Calculated properties

r2SCAN with HSE06 band edges gives carbon incorporated on the nitrogen sublattice in Cu3N (copper nitride) (Pm-3m, no. 221) a (0/1−) thermodynamic transition level above the valence band edge of 0.20 eV and a (0/1−) thermodynamic transition level below the conduction band edge of 0.67 eV.
HSE06 hybrid DFT predicts that interstitial oxygen in Sr2Zr7O16 (strontium zirconium oxide) (R-3, no. 148) has a (2+/0) thermodynamic transition level above the valence band edge of 0.93 eV, a (2+/0) thermodynamic transition level below the conduction band edge of 4.74 eV, a (0/2−) thermodynamic transition level above the valence band edge of 2.08 eV and a (0/2−) thermodynamic transition level below the conduction band edge of 3.59 eV.
PBE0 predicts that interstitial H next to interstitial N in wurtzite AlN (P63mc) has a (2+/1+) thermodynamic transition level above the valence band edge of 0.79 eV, a (1+/0) thermodynamic transition level above the valence band edge of 2.28 eV and a (0/2−) thermodynamic transition level above the valence band edge of 4.80 eV.
HSE06 hybrid DFT gives Yb on La's site in amorphous La2O3 (mean over sites) (remark: this method failed its lab check; a learned potential made the glass) a (1+/0) thermodynamic transition level above the valence band edge of 0.63 eV, a (1+/0) thermodynamic transition level below the conduction band edge of 4.13 eV, a (0/1−) thermodynamic transition level above the valence band edge of 4.05 eV and a (0/1−) thermodynamic transition level below the conduction band edge of 0.71 eV.
r2SCAN+rVV10 with HSE06 band edges predicts that interstitial Te in Mg3ZnTe4 (P-43m) has a (2+/1+) thermodynamic transition level above the valence band edge of 0.06 eV, a (2+/1+) thermodynamic transition level below the conduction band edge of 2.77 eV, a (1+/0) thermodynamic transition level above the valence band edge of 0.37 eV, a (1+/0) thermodynamic transition level below the conduction band edge of 2.46 eV, a (0/2−) thermodynamic transition level above the valence band edge of 2.20 eV and a (0/2−) thermodynamic transition level below the conduction band edge of 0.62 eV.
r2SCAN+rVV10 with HSE06 band edges predicts that interstitial H in AgInTe2 (I-42d) has a (1+/1−) thermodynamic transition level above the valence band edge of 0.75 eV and a (1+/1−) thermodynamic transition level below the conduction band edge of 0.24 eV.
HSE06 hybrid DFT predicts that N on O's site in MgAl2O4 (Cmcm) (site 4a at 0 0 0) (remark: further charges may be stable) has a (0/1−) thermodynamic transition level above the valence band edge of 2.20 eV and a (0/1−) thermodynamic transition level below the conduction band edge of 4.92 eV.
r2SCAN+rVV10 with HSE06 band edges predicts that an oxygen monovacancy in C7H7NO6Sr (P-1, no. 2) (site 2i at 0.35 0.85 0.47) has a (2+/0) thermodynamic transition level above the valence band edge of 2.10 eV and a (2+/0) thermodynamic transition level below the conduction band edge of 2.67 eV.
r2SCAN with HSE06 band edges gives Na vacancy in Na2Mg2NiH6 (Pnma) (site 4c at 0.33 0.25 0.56) a (0/1−) thermodynamic transition level above the valence band edge of 0.10 eV and a (0/1−) thermodynamic transition level below the conduction band edge of 2.50 eV.
r2SCAN+rVV10 with HSE06 band edges gives fluorine incorporated on the oxygen sublattice in BiCuO2 (bismuth copper oxide) (P21/m, no. 11) (site 2e at 0.12 0.25 0.7) a (1+/1−) thermodynamic transition level above the valence band edge of 1.63 eV and a (1+/1−) thermodynamic transition level below the conduction band edge of 0.20 eV.
r2SCAN with HSE06 band edges gives interstitial aluminum in GaAlP2 (gallium aluminum phosphide) (P-4m2, no. 115) (remark: further charges may be stable) a (1+/0) thermodynamic transition level above the valence band edge of 2.22 eV and a (1+/0) thermodynamic transition level below the conduction band edge of 0.06 eV.
HSE06 hybrid DFT predicts that Mg on Cu's site in Cu2HgSiTe3S (Cm) has a (1+/0) thermodynamic transition level above the valence band edge of 0.78 eV and a (1+/0) thermodynamic transition level below the conduction band edge of 0.01 eV.
HSE06 hybrid DFT gives a tin antisite on the cadmium site in SnCd2SiP4 (I-4, no. 82) (site 2a at 0 0 0) a (2+/1+) thermodynamic transition level above the valence band edge of 1.39 eV, a (2+/1+) thermodynamic transition level below the conduction band edge of 0.56 eV, a (1+/0) thermodynamic transition level above the valence band edge of 1.57 eV and a (1+/0) thermodynamic transition level below the conduction band edge of 0.38 eV.
r2SCAN with HSE06 band edges gives Al on Si's site in orthorhombic Sr2Si (Pnma) a (1+/0) thermodynamic transition level above the valence band edge of 0.21 eV, a (1+/0) thermodynamic transition level below the conduction band edge of 0.60 eV, a (0/1−) thermodynamic transition level above the valence band edge of 0.60 eV and a (0/1−) thermodynamic transition level below the conduction band edge of 0.22 eV.
r2SCAN+rVV10 with HSE06 band edges gives potassium incorporated on the barium sublattice in InBa3Se4Br (I4/mcm, no. 140) (site 8h at 0.15 0.65 0) (remark: further charges may be stable) a (1+/0) thermodynamic transition level above the valence band edge of 0.51 eV, a (1+/0) thermodynamic transition level below the conduction band edge of 2.64 eV, a (0/1−) thermodynamic transition level above the valence band edge of 0.66 eV and a (0/1−) thermodynamic transition level below the conduction band edge of 2.49 eV.
HSE06 hybrid DFT predicts that magnesium incorporated on the gallium sublattice in Ga27As26N (P1, no. 1) (site 1a at 0.7 0.38 0.38) has a (0/1−) thermodynamic transition level above the valence band edge of 0.02 eV and a (0/1−) thermodynamic transition level below the conduction band edge of 1.04 eV.
r2SCAN with HSE06 band edges predicts that interstitial H in B2AsP (P-4m2) has a (1+/0) thermodynamic transition level above the valence band edge of 0.67 eV, a (1+/0) thermodynamic transition level below the conduction band edge of 1.14 eV, a (0/1−) thermodynamic transition level above the valence band edge of 1.59 eV and a (0/1−) thermodynamic transition level below the conduction band edge of 0.21 eV.
r2SCAN with HSE06 band edges gives Sb on Zr's site in HfZrO4 (P21) a (1+/1−) thermodynamic transition level above the valence band edge of 3.15 eV and a (1+/1−) thermodynamic transition level below the conduction band edge of 2.56 eV.
r2SCAN with HSE06 band edges gives nitrogen incorporated on the oxygen sublattice in Wadsley–Roth Nb9O25P (I-4, no. 82) (site 8g at 0.05 0.12 -0.0) (remark: By its imaginary polar vibration the perfect crystal would distort at 0 K, and these numbers are for the undistorted form) a (3+/2+) thermodynamic transition level above the valence band edge of 1.71 eV and a (3+/2+) thermodynamic transition level below the conduction band edge of 1.98 eV.
r2SCAN with HSE06 band edges gives the hydrogen interstitial in Bi2O6S (C2/c, no. 15) a (1+/1−) thermodynamic transition level above the valence band edge of 3.20 eV and a (1+/1−) thermodynamic transition level below the conduction band edge of 0.84 eV.
r2SCAN with HSE06 band edges predicts that interstitial H in ZnSn2O5 (Cmcm) has a (1+/0) thermodynamic transition level above the valence band edge of 2.72 eV and a (1+/0) thermodynamic transition level below the conduction band edge of 0.02 eV.
r2SCAN with HSE06 band edges predicts that chromium incorporated on the indium sublattice in In6WO12 (indium tungsten oxide) (R-3, no. 148) has a (3+/2+) thermodynamic transition level above the valence band edge of 1.49 eV, a (3+/2+) thermodynamic transition level below the conduction band edge of 2.21 eV, a (2+/1+) thermodynamic transition level above the valence band edge of 1.83 eV, a (2+/1+) thermodynamic transition level below the conduction band edge of 1.87 eV, a (1+/0) thermodynamic transition level above the valence band edge of 2.10 eV and a (1+/0) thermodynamic transition level below the conduction band edge of 1.60 eV.
HSE06 hybrid DFT gives nitrogen incorporated on the carbon sublattice complexed with the hydrogen interstitial in beta-silicon carbide a (2+/0) thermodynamic transition level above the valence band edge of 1.20 eV and a (2+/0) thermodynamic transition level below the conduction band edge of 1.03 eV.
HSE06 hybrid DFT gives an oxygen monovacancy in amorphous ZrO2 (mean over sites) (remark: this method failed its lab check; a learned potential made the glass) a (2+/1+) thermodynamic transition level above the valence band edge of 4.25 eV, a (2+/1+) thermodynamic transition level below the conduction band edge of 0.96 eV, a (1+/0) thermodynamic transition level above the valence band edge of 4.36 eV, a (1+/0) thermodynamic transition level below the conduction band edge of 0.85 eV, a (0/1−) thermodynamic transition level above the valence band edge of 4.63 eV and a (0/1−) thermodynamic transition level below the conduction band edge of 0.58 eV.